{"compound": "KZn4SbAs2", "space_group": "R-3m", "method": "r²SCAN", "unit-cell volume (hexagonal axes, Z = 3) [Å³]": 559.7, "volume per atom [Å³]": 23.32}
{"compound": "LaNiAl", "space_group": "P4/nmm", "method": "optB88-vdW", "unit-cell volume (Z = 2) [Å³]": 119.6}
{"compound": "TaAl4", "space_group": "R-3m", "method": "r2SCAN+SOC", "conventional cell volume (hexagonal axes, Z = 3) [Å³]": 249.0}
{"compound": "La4Se", "space_group": "P4/nmm", "method": "r2SCAN+rVV10", "volume of the conventional unit cell [Å³]": 362.2, "number of atoms in the cell": 10}
{"compound": "SnSe2", "space_group": "I-42d", "method": "vdW-DF2", "remark": "doubtful: it relaxed to a cell whose proportions differ from the given one's by over 8%", "unit cell volume (Z = 4) [Å³]": 423.4, "volume per atom [Å³]": 35.28}
{"compound": "MnBiSbO6", "space_group": "P312", "method": "r²SCAN", "unit cell volume (9 atoms) [Å³]": 113.9, "volume per atom [Å³]": 12.66}
{"compound": "BaCdPt2In", "space_group": "F222", "method": "HSEsol", "volume of the conventional unit cell (Z = 4) [Å³]": 465.3}
{"compound": "Y2Hf2O5Se2", "space_group": "I4/mmm", "method": "r²SCAN", "cell volume V (Z = 2) [Å³]": 378.8}